Simulation summary

PBEsol gives BaSm4Si3O12Se in P63 a PBEsol gap of the bands other than f, at the valence in the Hubbard-I limit of 2.5 eV.